- cubic SrCl2(111)/cubic CaF2(111): r²SCAN+rVV10 work of separation 0.331 J/m², shortest distance across 2.45 Å, interface dipole 1.18 eV
- cubic ZnSe: r2SCAN specific heat at 300 K 0.330 J/(g K)
- RbYbO2 (space group R-3m), at T = 600 K: r2SCAN median speed (heat carriers along the worst direction) 1.7 km/s, median lifetime (heat carriers along the worst direction) 5.6 ps
- LaIn3Se6 (space group P2_1/m): r²SCAN+rVV10 shifted to the HSE06 gap refractive index at 589 nm (along b) 3.42, refractive index at 589 nm (at 43° from c) 3.45, refractive index at 589 nm (at 19° from a) 3.55
- Rb2MnSnBr6 (space group Fm-3m): r²SCAN+U+rVV10 electrons per atom (filled shells, Sn 5p) 1.5, electrons per atom (filled shells, Br 4p) 5.6, band centre from the valence band top (filled shells, Br 4p) -2.61 eV
- TiNiAl6 (space group C2/m): r²SCAN+rVV10 density of states within about 0.2 eV of the Fermi level 0.373 states/eV per atom
- Sr5MgS6 (space group C2/m), +2.4% uniaxial deformation along [010]: HSE06 calculated band gap 3.48 eV
- KBiTeS (space group P2_1/m): r²SCAN+rVV10 formation energy -0.81 eV per atom
- Ti6Fe5Zn (space group Immm): r2SCAN resistivity times mean free path along worst axis 16.5 ×10⁻¹⁶ Ω m², spin polarisation of current 52 %
- C10H10F2N6O6 (space group P2_1/c): r²SCAN+rVV10 mean Bader basin volume (C) 6.2 Å³, mean Bader basin volume (H) 2.6 Å³, mean Bader basin volume (O) 16.9 Å³, mean Bader basin volume (N) 14.0 Å³, mean Bader basin volume (F) 14.2 Å³
- Sc6Ag5 (space group Immm): r2SCAN width of hyperbolic range 0.00 eV, mean interband ε2 from 800 to 2500 nm 34
- SnHfSi2O8 (space group P2/m): PET-OMAD-S+D3(BJ) (machine-learned potential) bulk modulus 253 GPa
- NbF4 (space group I4/mmm): r²SCAN+rVV10 elastic constant (C11) 328 GPa, elastic constant (C12) 10.0 GPa, elastic constant (C13) 4.3 GPa, elastic constant (C33) 44.7 GPa, elastic constant (C44) 20.1 GPa, elastic constant (C66) 10.8 GPa
- SrCaPd2Al4Si2 (space group C2), +1.2% biaxial strain parallel to (100): r²SCAN+rVV10+SOC calculated band gap 0.00 eV
- In2GeS (space group I-42d): r²SCAN+rVV10 bulk modulus 54 GPa
- HfPd9In2 (space group P4/mmm): r2SCAN absorption of a small sphere in water (400 to 700 nm) 13 μm²/μm³, absorption of a small sphere in water (700 to 1350 nm) 4.6 μm²/μm³
- Zn2Si2P3Sb (space group C2), at the lattice parameters of Cd2Si2P3Sb: HSE06 calculated smallest direct gap 1.429 eV
- Ce2(SeO3)3 (space group Pnma): r²SCAN+U site moments (Ce) 0.95 μB
- (001) θ-CuGa2 surface (space group P4/mmm), outermost layer Ga, subsurface Cu: r2SCAN work function 4.82 eV
- Sr2TlN (space group Cmcm): r²SCAN+rVV10 nearest neighbours (Sr–N) 2.52 Å, nearest neighbours (Tl–Tl) 3.13 Å
- CaBi2O6 (space group P4_2/mnm), neutral Bi monovacancy, 36-atom simulation cell: HSE06 calculated widest gap near the Fermi level 1.244 eV, calculated gap between filled and empty levels 1.244 eV, net spin moment of the cell 5 μB, largest spin moment on one atom 0.898 μB
- HfNb2H4 (space group I41/a): PBEsol formation energy -0.37 eV per atom
- MnRu2Sb (space group Fm-3m): PBEsol+DMFT largest lasting moment of a d shell in the paramagnet 3.670 μB, largest instantaneous moment of a d shell 3.808 μB
- Ni2AlSi (space group P6_3/mmc): r2SCAN shear modulus 97 GPa, Young's modulus 247 GPa
- Pd4Au (space group Immm), (010) in-plane biaxial strain of +1.5%, no out-of-plane cell relaxation: PET-OMAD-S (machine-learned potential) lowest optical phonon at the zone centre (negative if imaginary) 66.28 cm⁻¹
- Mg2Y on AlGaN2(0001): r²SCAN with HSE06 band edges (remark: this method failed its lab check) electron barrier 1.36 eV, hole barrier 2.82 eV
- (10-10) Sc2Ir3Ga surface (space group P-3m1), d_slab = 3.8 Å: r2SCAN surface energy 2.15 J/m²
- Cs2MgPbSe4 (space group I-42m): PET-OMAD-S (machine-learned potential) elastic constant C44 9.36 GPa, Poisson's ratio (Hill average) 0.258, longitudinal speed of sound in a polycrystal 2.568 km/s, transverse speed of sound in a polycrystal 1.466 km/s, elastic Debye temperature 152.2 K
- (102) Mn3CuPo4 surface (space group I-42m), spin polarization neglected: r2SCAN work function 4.94 eV
- Sr4SbTe3 (space group Pm-3m): HSE06 density of states within about 0.4 eV of the Fermi level 0.477 states/eV per atom
- Mn3B4 (space group Immm): r2SCAN elastic constant (C11) 555 GPa, elastic constant (C12) 140 GPa, elastic constant (C13) 115 GPa, elastic constant (C22) 378 GPa, elastic constant (C23) 121 GPa, elastic constant (C33) 534 GPa
- NbCoIrAl (space group F-43m): r2SCAN net magnetic moment 0.50 μB per atom